DFT results

r2SCAN+rVV10 gives tetragonal Al₂Te₅ in I4/m, #87 (at 600 kelvin) a phonon frequency below which 50% of the heat is carried for a grain size of 100 nm of 39 cm⁻¹ and a phonon frequency below which 90% of the heat is carried for a grain size of 100 nm of 112 cm⁻¹.
r2SCAN+rVV10 predicts that K2MnSe2 in Ibam (at 300 K) has a phonon frequency below which 50% of the heat is carried for a grain size of 100 nm of 40 cm⁻¹ and a phonon frequency below which 90% of the heat is carried for a grain size of 100 nm of 111 cm⁻¹.
r2SCAN+U gives orthorhombic MgFeCrO₄ in Imma, #74 (at 300 kelvin) a phonon frequency below which 50% of the heat is carried for a grain size of 100 nm of 114 cm⁻¹ and a phonon frequency below which 90% of the heat is carried for a grain size of 100 nm of 294 cm⁻¹.
r2SCAN+U predicts that rhombohedral ZnNiFe₄O₈ in R3m, #160 (at 300 kelvin) has a phonon frequency below which 50% of the heat is carried for a grain size of 100 nm of 95 cm⁻¹ and a phonon frequency below which 90% of the heat is carried for a grain size of 100 nm of 284 cm⁻¹.
r2SCAN+U predicts that trigonal CaMnTeO₆ in P312, #149 (at 300 kelvin) has a phonon frequency below which 50% of the heat is carried for a grain size of 100 nm of 106 cm⁻¹ and a phonon frequency below which 90% of the heat is carried for a grain size of 100 nm of 254 cm⁻¹.
r2SCAN+rVV10 predicts that monoclinic TlTbP₂Se₆ in P2₁, #4 (at 600 kelvin) has a phonon frequency below which 50% of the heat is carried for a grain size of 100 nm of 22 cm⁻¹ and a phonon frequency below which 90% of the heat is carried for a grain size of 100 nm of 61 cm⁻¹.
r2SCAN gives o-Ni₄B₃ (at 600 kelvin) a phonon frequency below which 50% of the heat is carried for a grain size of 100 nm of 95 cm⁻¹ and a phonon frequency below which 90% of the heat is carried for a grain size of 100 nm of 218 cm⁻¹.
r2SCAN+rVV10 gives monoclinic Sr₆TeSe₅ in C2/m, #12 (at 300 kelvin) a phonon frequency below which 50% of the heat is carried for a grain size of 100 nm of 70 cm⁻¹ and a phonon frequency below which 90% of the heat is carried for a grain size of 100 nm of 116 cm⁻¹.
r2SCAN+rVV10 predicts that AlSiSe in R-3m (at 600 K) has a phonon frequency below which 50% of the heat is carried for a grain size of 100 nm of 97 cm⁻¹ and a phonon frequency below which 90% of the heat is carried for a grain size of 100 nm of 169 cm⁻¹.
r2SCAN gives HfZrO4 in I41/a (at 300 K) a phonon frequency below which 50% of the heat is carried for a grain size of 100 nm of 205 cm⁻¹ and a phonon frequency below which 90% of the heat is carried for a grain size of 100 nm of 514 cm⁻¹.
r2SCAN predicts that orthorhombic CsVO₃ (caesium metavanadate) in Pbcm, #57 (at 300 kelvin) has a phonon frequency below which 90% of the heat is carried for a grain size of 100 nm of 791 cm⁻¹.
r2SCAN predicts that tetragonal MgIrTaO₆ in P4₂nm, #102 (at 300 kelvin) has a phonon frequency below which 50% of the heat is carried for a grain size of 100 nm of 84 cm⁻¹ and a phonon frequency below which 90% of the heat is carried for a grain size of 100 nm of 214 cm⁻¹.
r2SCAN gives CdO in I4/mcm (at 300 K) a phonon frequency below which 50% of the heat is carried for a grain size of 100 nm of 57 cm⁻¹ and a phonon frequency below which 90% of the heat is carried for a grain size of 100 nm of 163 cm⁻¹.
r2SCAN predicts that Nd2O2Te in I4/mmm (at 300 K) has a phonon frequency below which 50% of the heat is carried for a grain size of 100 nm of 84 cm⁻¹ and a phonon frequency below which 90% of the heat is carried for a grain size of 100 nm of 394 cm⁻¹.
r2SCAN+U gives monoclinic BaCoTeO₆ in C2, #5 (at 600 kelvin) a phonon frequency below which 50% of the heat is carried for a grain size of 100 nm of 69 cm⁻¹ and a phonon frequency below which 90% of the heat is carried for a grain size of 100 nm of 259 cm⁻¹.
r2SCAN predicts that alpha-dibarium diphosphate (at 300 kelvin) has a phonon frequency below which 50% of the heat is carried for a grain size of 100 nm of 49 cm⁻¹ and a phonon frequency below which 90% of the heat is carried for a grain size of 100 nm of 157 cm⁻¹.
r2SCAN predicts that hexagonal BaGa₄O₇ in P6₃/m, #176 (at 300 kelvin) has a phonon frequency below which 50% of the heat is carried for a grain size of 100 nm of 71 cm⁻¹ and a phonon frequency below which 90% of the heat is carried for a grain size of 100 nm of 255 cm⁻¹.
r2SCAN+U predicts that trigonal NiGeTeO₆ in P3̄1c, #163 (at 600 kelvin) has a phonon frequency below which 50% of the heat is carried for a grain size of 100 nm of 102 cm⁻¹ and a phonon frequency below which 90% of the heat is carried for a grain size of 100 nm of 288 cm⁻¹.
r2SCAN predicts that euclase (BeAlSiO₄(OH)) (at 300 kelvin) has a phonon frequency below which 50% of the heat is carried for a grain size of 100 nm of 136 cm⁻¹.
r2SCAN gives Hf2ZrNi4Bi4 in I-42m (at 300 K) a phonon frequency below which 50% of the heat is carried for a grain size of 100 nm of 54 cm⁻¹ and a phonon frequency below which 90% of the heat is carried for a grain size of 100 nm of 120 cm⁻¹.
r2SCAN predicts that perovskite lanthanum tungsten nitride (at 600 kelvin) has a phonon frequency below which 50% of the heat is carried for a grain size of 100 nm of 106 cm⁻¹ and a phonon frequency below which 90% of the heat is carried for a grain size of 100 nm of 400 cm⁻¹.
r2SCAN gives Ba3Si4P6 in P21/m (at 600 K) a phonon frequency below which 50% of the heat is carried for a grain size of 100 nm of 68 cm⁻¹ and a phonon frequency below which 90% of the heat is carried for a grain size of 100 nm of 428 cm⁻¹.
r2SCAN+rVV10 gives rhombohedral HfSe₂ (hafnium diselenide) in R3̄m, #166 (at 300 kelvin) a phonon frequency below which 50% of the heat is carried for a grain size of 100 nm of 57 cm⁻¹ and a phonon frequency below which 90% of the heat is carried for a grain size of 100 nm of 117 cm⁻¹.
r2SCAN+rVV10 predicts that beta-GeS2 in P21/c (at 300 K) has a phonon frequency below which 50% of the heat is carried for a grain size of 100 nm of 44 cm⁻¹ and a phonon frequency below which 90% of the heat is carried for a grain size of 100 nm of 199 cm⁻¹.